DFT results

Q: What does r2SCAN+rVV10 give for Ge1 Sb1 Se1 in No. 52 (calculated at 300 K)?
A: The frequency below which heat is carried (50%) is 22 cm-1 and the frequency below which heat is carried (90%) is 88 cm-1.

Task: estimate the r2SCAN result for Zn2SiO4-V (calculated at 600 K).
Answer: frequency below which heat is carried (50%) 67 cm-1 and frequency below which heat is carried (90%) 318 cm-1

Task: estimate the r2SCAN result for orthorhombic InVO4 (calculated at 600 K).
Answer: frequency below which heat is carried (50%) 56 cm-1 and frequency below which heat is carried (90%) 200 cm-1

Task: estimate the r2SCAN result for Ba2 H6 Os1 in No. 225 (calculated at 300 K).
Answer: frequency below which heat is carried (50%) 57 cm-1 and frequency below which heat is carried (90%) 102 cm-1

Task: estimate the r2SCAN result for Hg1 K2 O2 in No. 139 (calculated at 300 K).
Answer: frequency below which heat is carried (50%) 36 cm-1 and frequency below which heat is carried (90%) 128 cm-1

Q: What does r2SCAN give for Al4 Cu1 In1 S8 in No. 160 (calculated at 300 K)?
A: The frequency below which heat is carried (50%) is 45 cm-1 and the frequency below which heat is carried (90%) is 140 cm-1.

Task: estimate the r2SCAN result for PtTiO4 in I41md (at 600 K).
Answer: frequency below which heat is carried (50%) 77 cm-1 and frequency below which heat is carried (90%) 185 cm-1

Q: What does r2SCAN give for Si4 Zr5 in No. 92 (calculated at 300 K)?
A: The frequency below which heat is carried (50%) is 63 cm-1 and the frequency below which heat is carried (90%) is 102 cm-1.

Q: What does r2SCAN give for NaScSi2O6 pyroxene (calculated at 600 K)?
A: The frequency below which heat is carried (50%) is 95 cm-1 and the frequency below which heat is carried (90%) is 549 cm-1.

Q: What does r2SCAN+U give for Mo2 O3 in No. 167 (calculated at 300 K)?
A: The frequency below which heat is carried (50%) is 72 cm-1 and the frequency below which heat is carried (90%) is 175 cm-1.

Task: estimate the r2SCAN result for Rh2O3(II)-type In2O3 (calculated at 600 K).
Answer: frequency below which heat is carried (50%) 63 cm-1 and frequency below which heat is carried (90%) 169 cm-1

Task: estimate the r2SCAN+rVV10 result for rhombohedral graphite (C) in R-3m (at 300 K).
Answer: frequency below which heat is carried (50%) 335 cm-1 and frequency below which heat is carried (90%) 732 cm-1

Q: What does r2SCAN+rVV10 give for 3R-MoSe2 (calculated at 600 K)?
A: The frequency below which heat is carried (50%) is 64 cm-1 and the frequency below which heat is carried (90%) is 128 cm-1.

Q: What does r2SCAN+U give for La1 Mo2 O8 Sr1 in No. 82 (calculated at 300 K)?
A: The frequency below which heat is carried (50%) is 52 cm-1 and the frequency below which heat is carried (90%) is 159 cm-1.

Q: What does r2SCAN give for Ca3 P4 Si2 in No. 14 (calculated at 300 K)?
A: The frequency below which heat is carried (50%) is 66 cm-1 and the frequency below which heat is carried (90%) is 148 cm-1.

Task: estimate the r2SCAN result for Ti2Ni2GeSb in I-42d (at 300 K).
Answer: frequency below which heat is carried (50%) 74 cm-1 and frequency below which heat is carried (90%) 156 cm-1

Q: What does r2SCAN+U give for Co1 In1 O6 Te1 in No. 149 (calculated at 300 K)?
A: The frequency below which heat is carried (50%) is 85 cm-1 and the frequency below which heat is carried (90%) is 190 cm-1.

Q: What does r2SCAN give for Hf1 O4 Zr1 in No. 65 (calculated at 600 K)?
A: The frequency below which heat is carried (50%) is 89 cm-1 and the frequency below which heat is carried (90%) is 261 cm-1.

Task: estimate the r2SCAN result for Cs2U2O7 in C2/m (at 300 K).
Answer: frequency below which heat is carried (50%) 89 cm-1 and frequency below which heat is carried (90%) 530 cm-1

Q: What does r2SCAN give for SrZn2WN4 in I-42m (at 300 K)?
A: The frequency below which heat is carried (50%) is 59 cm-1 and the frequency below which heat is carried (90%) is 144 cm-1.

Task: estimate the r2SCAN result for Nd3CuSiS7 in P63 (at 300 K).
Answer: frequency below which heat is carried (50%) 42 cm-1 and frequency below which heat is carried (90%) 98 cm-1

Q: What does r2SCAN give for Hf1 Mn1 S6 Sc2 in No. 146 (calculated at 600 K)?
A: The frequency below which heat is carried (50%) is 44 cm-1 and the frequency below which heat is carried (90%) is 166 cm-1.

Task: estimate the r2SCAN+rVV10 result for Ca2 Se3 Sr1 in No. 164 (calculated at 300 K).
Answer: frequency below which heat is carried (50%) 79 cm-1 and frequency below which heat is carried (90%) 130 cm-1

Task: estimate the r2SCAN result for Cr4 In1 Ni1 S8 in No. 216 (calculated at 300 K).
Answer: frequency below which heat is carried (50%) 53 cm-1 and frequency below which heat is carried (90%) 155 cm-1